DFT results

formula, symmetry, system, functional, remark, donor level below the CBM (HSE06) [eV], HSE06 defect acceptor level above the VBM [eV], depth of the deepest anion vacancy level from the nearest band edge (HSE06) [eV]
Nd2O3, Ia-3, O vacancy, the study of a defect in HSE06 (with r2SCAN's lattice and size correction), 4f levels left out, 0.98, 4.81, 1.99